[r2SCAN + spin-orbit coupling] AlO(OH) [Pmn21]: energy separation of the spin-split valence bands = 6 meV, spin splitting Δ_CB = 0.00 meV
[r2SCAN] (100) Rb₂Cu(H₂P₂O₇)₂·2H₂O surface [P-1], H (out of HO) termination above O (out of HO) and Rb: local magnetic moment of the topmost Cu atoms = 0.75 μB
[r2SCAN with HSE06 band edges] Cu₂MgTiS₄ [I-42m], Al_Mg, in the growth limit that most favours this defect (remark: further charges may be stable): ΔE_f(q = +1) with the Fermi energy at the VBM = -0.49 eV, ΔE_f(q = 0) with the Fermi energy at the VBM = 1.11 eV
[r2SCAN] PdZn₂ [C2/c]: energy width ΔE of the hyperbolic window = 0.00 eV, average interband ε₂ between 800 and 2500 nm = 23
[r2SCAN] SrIr2Ga2 [Fddd]: CIE L* = 72, CIE 1976 a* coordinate = 1, CIELAB b* = -3, CIELAB chroma C* = 3
[r2SCAN+rVV10 with HSE06 band edges] In₈As₇P [F-43m], Hᵢ, in the growth limit that most favours this defect: formation energy ΔE_f with the Fermi level at the center of the bandgap = 1.24 eV
[r2SCAN] Li₈Ga [I4/mmm]: magnetic moment = 0.00 μB per atom
[r2SCAN+rVV10 with HSE06 band edges] Ba₂ZrO₄(001) with a Ta₂Se(001) overlayer (remark: this method failed a lab check: a barrier's change between two metals on one substrate): Schottky barrier height for electrons = 3.04 eV, Schottky barrier height for holes = 1.57 eV
[r2SCAN] Ni₁₄SnSb [P4/mmm]: V/N = 11.6 Å^3/atom
[vdW-DF-cx] Hf3PtS4Te4 [P2/m]: theoretical band gap E_g = 0.00 eV
[r2SCAN+rVV10] TlCdRhCl₆ [P312]: m_e* = 1.50 m_0
[r2SCAN] Ca₂MgZn₄In₃ [P-4m2]: number of 3d electrons per zinc atom in filled states = 10, occupied Zn 3d band centre relative to E_F = -7.46 eV, number of 5s electrons per indium atom in filled states = 1.6, occupied In 5s band centre relative to E_F = -5.74 eV, number of 5p electrons per indium atom in filled states = 3.4, occupied In 5p band centre relative to E_F = -2.28 eV
[r2SCAN] (0001) SrBi₂O₆ surface [P6₃/mcm], half a layer of Sr termination above 3 O: perpendicular relaxation of the outermost strontium atoms away from the slab's central plane = -0.56 Å
[r2SCAN] K₁₄Cd₉Tl₂₁ [P-62m]: theoretical energy gap including spin-orbit interaction = 0.00 eV
[r2SCAN] Y₂ZrZn₃ [P-3m1]: electronic density of states at the Fermi level N(E_F) = 0.53 per eV per atom
[HSE06] InMoO₄ [Cmmm]: maximum magnitude of the atomic-sphere moment μ(Mo) = 0.54 μB
[HSE06] kesterite Cu₂MgSnSe₄: theoretical band gap E_g = 0.97 eV
[r2SCAN] LaScRu [P4/nmm]: formation energy from the elements = -0.39 eV per atom
[r2SCAN+rVV10] P-4m2 Si3Ge(110) [diamond structure (100)] on Pnma La2TiO5(100), fit 3: work of separation = 1.32 J m⁻², minimum interfacial distance = 1.65 Å, interfacial dipole shift = 2.39 eV
[r2SCAN] ZrCr₂ [Cmcm]: bulk modulus K = 81 GPa; vs measured: ZrCr2 (C15, Fd-3m): bulk modulus = 162 GPa
[r2SCAN+U] Cu₂ThO₄ [P4₂/nnm] (remark: not an altermagnet): current spin polarization along the optimal direction = 0.00 %, largest altermagnetic band splitting = 0.00 eV, mean altermagnetic band splitting = 0.000 eV
[r2SCAN+U] LiFe(PO4)(OH) [P-1]: bulk modulus K = 95 GPa
[r2SCAN+U] CrSO4·3H2O [Cc] (remark: without LO-TO splitting): top zone-centre optical mode = 3590 cm-1
[r2SCAN] SrAsO3 [P1] (remark: signs depend on the cell's orientation): 43 component of the linear electro-optic tensor r = 0.54 pm/V, 33 component of the linear electro-optic tensor r = 0.53 pm/V, 22 component of the linear electro-optic tensor r = 0.51 pm/V, 23 component of the linear electro-optic tensor r = -0.34 pm/V, 51 component of the linear electro-optic tensor r = -0.26 pm/V, 31 component of the linear electro-optic tensor r = 0.26 pm/V
[r2SCAN] V2W3Cr2 [R-3m]: magnetic moment = 0.00 μB per atom
[r2SCAN + spin-orbit coupling] Li₅NbO₅ [C2/c], p-type carriers: thermopower at 300 K for a doping level of 1e+18 cm⁻³ = 770 μV/K, thermopower at 300 K for a doping level of 1e+19 cm⁻³ = 571 μV/K, thermopower at 300 K for a doping level of 1e+20 cm⁻³ = 373 μV/K, thermopower at 300 K for a doping level of 1e+21 cm⁻³ = 177 μV/K
[r2SCAN] Tl₃In(AsO₄)₂ [C2/m]: m_e* = 1.10 m_0
[r2SCAN with HSE06 band edges] MgGa₂SiAs₄ [I-42m], Vac_Si (remark: further charges may be stable): (2+/0) defect level above the top of the valence band = 0.56 eV, (2+/0) defect level below the bottom of the conduction band = 0.99 eV, (0/-) defect level above the top of the valence band = 1.07 eV, (0/-) defect level below the bottom of the conduction band = 0.48 eV, (-/2-) defect level above the top of the valence band = 1.16 eV, (-/2-) defect level below the bottom of the conduction band = 0.39 eV
[r2SCAN + spin-orbit coupling] C₂H₈Li₂N₁₀O₃ [P-1], electrons as charge carriers (remark: The electrons are so heavy that they may hop rather than move in bands, which the calculation assumes): thermopower at 300 K for a doping level of 1e+18 cm⁻³ = -682 μV/K, thermopower at 300 K for a doping level of 1e+19 cm⁻³ = -484 μV/K, thermopower at 300 K for a doping level of 1e+20 cm⁻³ = -285 μV/K, thermopower at 300 K for a doping level of 1e+21 cm⁻³ = -83 μV/K
[r2SCAN+rVV10] Tl₃PbCl₅ [P4₁]: electron DOS effective mass = 1.0 m_0, conduction band effective density of states N_c at 300 K = 2.7e+19 per cm³, splitting between the lowest and second-lowest conduction bands = 0.10 eV, m_h* = 2.5 m_0, hole density-of-states effective mass = 4.6 m_0, VB effective density of states at 300 K = 2.5e+20 per cm³
[LDA] AgCuBi [I4/mmm], +2.4% uniaxial strain along [100]: density of electronic states g(E) within roughly 0.2 eV on either side of the Fermi level = 0.439 states/eV per atom, strain energy per atom = 2.417 meV atom⁻¹, axial stress under uniaxial loading (tensile positive) = 1.797 GPa
[r2SCAN] alpha-ThSiO₄, 600 K: 100 × F_cubic/F_harmonic at classical thermal displacements = 18, percent of heat-carrying phonon scattering due to four-phonon processes = 9, wave-like tunneling share of κ_L in percent = 6